DFT (r2SCAN) predicts that GePdTe (space group #216) has a distance to the convex hull of 175 meV/atom, a cohesive energy E_c of 3.57 eV/atom, a density of states at the Fermi energy of 0.13 per eV per atom, an unenhanced Sommerfeld coefficient γ of 0.93 mJ/(mol K²), a ρ of 7.68 g/cm^3 and a formation energy with SOC of -0.150 eV/atom.
DFT (r2SCAN) gives EuCuGa3 (space group I4mm) a distance to the convex hull of 0.0 meV/atom, a cohesive energy E_c of 3.41 eV/atom, a density of states at the Fermi energy of 0.52 per eV per atom, an unenhanced Sommerfeld coefficient γ of 6.15 mJ/(mol K²) and a ρ of 7.53 g/cm^3.
DFT (r2SCAN) predicts that AlIrO₆Rh (space group #163) has a distance to the convex hull of 94 meV/atom, a cohesive energy E_c of 5.17 eV/atom, a density of states at the Fermi energy of 0.22 per eV per atom, an unenhanced Sommerfeld coefficient γ of 4.59 mJ/(mol K²), a ρ of 7.85 g/cm^3 and a formation energy with SOC of -1.495 eV/atom.
DFT (r2SCAN) gives MoRu₃ (space group #59) a distance to the convex hull of 61 meV/atom, a cohesive energy E_c of 6.12 eV/atom, a density of states at the Fermi energy of 0.87 per eV per atom, an unenhanced Sommerfeld coefficient γ of 8.24 mJ/(mol K²) and a ρ of 11.81 g/cm^3.
DFT (r2SCAN) gives Nb2B3 (space group Cmcm) a distance to the convex hull of 0.0 meV/atom, a cohesive energy E_c of 7.11 eV/atom, a density of states at the Fermi energy of 0.27 per eV per atom, an unenhanced Sommerfeld coefficient γ of 3.15 mJ/(mol K²) and a ρ of 7.19 g/cm^3.
DFT (r2SCAN) predicts that AgAlCu₂Sc₄ (space group #166) has a distance to the convex hull of 27 meV/atom, a cohesive energy E_c of 4.10 eV/atom, a density of states at the Fermi energy of 0.68 per eV per atom, an unenhanced Sommerfeld coefficient γ of 12.72 mJ/(mol K²) and a ρ of 4.98 g/cm^3.
r²SCAN+rVV10 predicts that La6Sb3P2Te (space group C2/m) has a distance to the convex hull of 34 meV/atom, a cohesive energy E_c of 5.29 eV/atom, a density of states at the Fermi energy of 0.22 per eV per atom, an unenhanced Sommerfeld coefficient γ of 6.4 mJ/(mol K²), a ρ of 5.99 g/cm^3 and a formation energy with SOC of -1.678 eV/atom.
DFT (r2SCAN) gives Hf₂Si₂Zr (space group #127) a distance to the convex hull of 23 meV/atom, a cohesive energy E_c of 6.40 eV/atom, a density of states at the Fermi energy of 0.68 per eV per atom, an unenhanced Sommerfeld coefficient γ of 8.05 mJ/(mol K²), a ρ of 9.21 g/cm^3 and a formation energy with SOC of -0.855 eV/atom.
r²SCAN+rVV10 predicts that Sn4Te5 (space group P-3m1) has a distance to the convex hull of 0.0 meV/atom, a cohesive energy E_c of 3.19 eV/atom, a density of states at the Fermi energy of 0.42 per eV per atom, an unenhanced Sommerfeld coefficient γ of 8.91 mJ/(mol K²), a ρ of 6.46 g/cm^3 and a formation energy with SOC of -0.254 eV/atom.
DFT (r2SCAN) predicts that Pd3Au3InAl2 (space group P-62m) has a distance to the convex hull of 81 meV/atom, a cohesive energy E_c of 4.05 eV/atom, a density of states at the Fermi energy of 0.21 per eV per atom, an unenhanced Sommerfeld coefficient γ of 4.50 mJ/(mol K²), a ρ of 12.16 g/cm^3 and a formation energy with SOC of -0.484 eV/atom.
DFT (r2SCAN) gives FORu (space group #92) a distance to the convex hull of 118 meV/atom, a cohesive energy E_c of 4.68 eV/atom, a density of states at the Fermi energy of 0.02 per eV per atom, an unenhanced Sommerfeld coefficient γ of 0.18 mJ/(mol K²) and a ρ of 6.64 g/cm^3.
DFT (r2SCAN) gives Pt₄Si₃Y₂Zn (space group #115) a distance to the convex hull of 0.0 meV/atom, a cohesive energy E_c of 5.76 eV/atom, a density of states at the Fermi energy of 0.44 per eV per atom, an unenhanced Sommerfeld coefficient γ of 10.4 mJ/(mol K²), a ρ of 10.6 g/cm^3 and a formation energy with SOC of -1.104 eV/atom.
DFT (r2SCAN) predicts that NiY₂ (space group #62) has a distance to the convex hull of 26 meV/atom, a cohesive energy E_c of 4.53 eV/atom, a density of states at the Fermi energy of 1.07 per eV per atom, an unenhanced Sommerfeld coefficient γ of 7.56 mJ/(mol K²) and a ρ of 5.54 g/cm^3.
r²SCAN+rVV10 gives Ba₂Bi₅Sn₄ (space group #12) a distance to the convex hull of 134 meV/atom, a cohesive energy E_c of 3.13 eV/atom, a density of states at the Fermi energy of 0.48 per eV per atom, an unenhanced Sommerfeld coefficient γ of 12.5 mJ/(mol K²), a ρ of 7.83 g/cm^3 and a formation energy with SOC of -0.312 eV/atom.
DFT (r2SCAN) gives palladium sesquioxide (Pd2O3) (space group #12) a distance to the convex hull of 6 meV/atom, a cohesive energy E_c of 3.85 eV/atom, a density of states at the Fermi energy of 0.15 per eV per atom, an unenhanced Sommerfeld coefficient γ of 1.75 mJ/(mol K²) and a ρ of 7.64 g/cm^3.
DFT (r2SCAN) predicts that Mg₂Sn₃ (space group #74) has a distance to the convex hull of 150 meV/atom, a cohesive energy E_c of 2.65 eV/atom, a density of states at the Fermi energy of 0.39 per eV per atom, an unenhanced Sommerfeld coefficient γ of 4.65 mJ/(mol K²), a ρ of 5.28 g/cm^3 and a formation energy with SOC of -0.004 eV/atom.
DFT (r2SCAN) predicts that AlHfV (space group #74) has a distance to the convex hull of 16 meV/atom, a cohesive energy E_c of 5.21 eV/atom, a density of states at the Fermi energy of 0.77 per eV per atom, an unenhanced Sommerfeld coefficient γ of 5.46 mJ/(mol K²), a ρ of 8.16 g/cm^3 and a formation energy with SOC of -0.342 eV/atom.
DFT (r2SCAN) gives Cu3AsS4 (space group I-42m) a distance to the convex hull of 22 meV/atom, a cohesive energy E_c of 3.58 eV/atom, a density of states at the Fermi energy of 0.03 per eV per atom, an unenhanced Sommerfeld coefficient γ of 0.64 mJ/(mol K²) and a ρ of 4.51 g/cm^3. Experimentally, it has a density of 4.478 g/cm³ (lusonite, 298 K, mineral, pycnometric).
DFT (r2SCAN) gives C₂GaPTa₄ (space group #187) a distance to the convex hull of 37 meV/atom, a cohesive energy E_c of 7.36 eV/atom, a density of states at the Fermi energy of 0.31 per eV per atom, an unenhanced Sommerfeld coefficient γ of 5.76 mJ/(mol K²), a ρ of 12.7 g/cm^3 and a formation energy with SOC of -0.697 eV/atom.
DFT (r2SCAN) predicts that CaRh6Si3As (space group P-6m2) has a distance to the convex hull of 57 meV/atom, a cohesive energy E_c of 5.55 eV/atom, a density of states at the Fermi energy of 0.33 per eV per atom, an unenhanced Sommerfeld coefficient γ of 8.6 mJ/(mol K²) and a ρ of 8.39 g/cm^3.
DFT (r2SCAN) gives Hf₃MnN₈Sc₃ (space group #166) a distance to the convex hull of 49 meV/atom, a cohesive energy E_c of 6.63 eV/atom, a density of states at the Fermi energy of 0.11 per eV per atom, an unenhanced Sommerfeld coefficient γ of 4.1 mJ/(mol K²), a ρ of 7.93 g/cm^3 and a formation energy with SOC of -1.782 eV/atom.
DFT (r2SCAN) predicts that B₂Mn₂Y (space group #139) has a distance to the convex hull of 51 meV/atom, a cohesive energy E_c of 4.98 eV/atom, a density of states at the Fermi energy of 0.42 per eV per atom, an unenhanced Sommerfeld coefficient γ of 4.95 mJ/(mol K²) and a ρ of 5.88 g/cm^3.
r²SCAN+rVV10 predicts that BaNiSb (space group #198) has a distance to the convex hull of 112 meV/atom, a cohesive energy E_c of 4.03 eV/atom, a density of states at the Fermi energy of 0.47 per eV per atom, an unenhanced Sommerfeld coefficient γ of 3.33 mJ/(mol K²), a ρ of 6.51 g/cm^3 and a formation energy with SOC of -0.715 eV/atom.
DFT (r2SCAN) predicts that BaCaGa2Si2 (space group P63/mmc) has a distance to the convex hull of 1 meV/atom, a cohesive energy E_c of 3.73 eV/atom, a density of states at the Fermi energy of 0.47 per eV per atom, an unenhanced Sommerfeld coefficient γ of 6.60 mJ/(mol K²) and a ρ of 4.31 g/cm^3.